Calculated properties

DFT-r2SCAN gives hexagonal gadolinia a cell volume V of 70.99 Å³ and a number of atoms in the cell of 5. DFT-r2SCAN predicts that CaLa2Zn (P4/mmm) has a cell volume V of 136.0 Å³, a number of formula units Z of 1 and a volume per atom of 33.99 Å³. PET-MAD-S 1.6 (machine-learned potential) gives monoclinic Pd$_3$PtPb$_4$ (Pm, No. 6) a cell volume V (8 atoms) of 170.2 Å³. MACE-MPA-0 (machine-learned potential) gives tetragonal Ca$_2$AuAl$_7$ (P$\bar{4}$m2, No. 115) a cell volume V (10 atoms) of 205.0 Å³. DFT-PBEsol gives monoclinic NaCuH$_2$Se$_2$ (C2, No. 5) a cell volume V (12 atoms) of 249.2 Å³ and a volume per atom of 20.76 Å³. DFT-r2SCAN predicts that cubic CoPtPdCu (F$\bar{4}$3m, No. 216) has a cell volume V of 215.7 Å³, a number of atoms in the cell of 16 and a volume per atom of 13.48 Å³. DFT-r2SCAN gives ZnBeO2 (Ia-3d) a cell volume V of 1042 Å³, a number of formula units Z of 24 and a volume per atom of 10.85 Å³. r²SCAN+D3(BJ)-ATM predicts that rhombohedral Na$_2$TiTeO$_6$ (R3, No. 146) has a cell volume V (hexagonal axes, Z = 3) of 366.3 Å³ and a volume per atom of 12.21 Å³. DFT-PBEsol predicts that rhombohedral Rh$_4$Sb$_4$SeS$_3$ (R3, No. 146) has a cell volume V (hexagonal axes) of 663.4 Å³ and a number of atoms in the cell of 36. r²SCAN+rVV10 predicts that tetragonal B$_2$AsP (I$\bar{4}$2d, No. 122) has a cell volume V (Z = 4) of 201.1 Å³. DFT-r2SCAN gives trigonal LaAl$_4$Sb$_5$ (P3m1, No. 156) a cell volume V (Z = 1) of 309.9 Å³ and a volume per atom of 30.99 Å³. MACE-MPA-0 (machine-learned potential) gives tetragonal Fe$_6$PtPdNi$_2$ (P4mm, No. 99) a cell volume V of 126.7 Å³, a number of atoms in the cell of 10 and a volume per atom of 12.67 Å³. DFT-r2SCAN gives orthorhombic CoRhAs (Pnma, No. 62) a cell volume V of 155.2 Å³ and a number of atoms in the cell of 12. DFT-r2SCAN gives rhombohedral Tl$_6$TeO$_{12}$ (R$\bar{3}$, No. 148) a cell volume V (hexagonal axes, Z = 3) of 777.5 Å³ and a volume per atom of 13.64 Å³. DFT-r2SCAN gives tetragonal Sr$_2$WMoO$_8$ (I$\bar{4}$, No. 82) a cell volume V of 351.5 Å³ and a number of atoms in the cell of 24. DFT-PBE predicts that SnSiO4 (P-421m) has a cell volume V of 122.4 Å³ and a number of formula units Z of 2.